Ni2MnV3(PO4)6 (P1) by r2SCAN+U -> bulk modulus B_0 147 GPa
BaCu2Te2 (Pnma) by r²SCAN -> bulk modulus B_0 52 GPa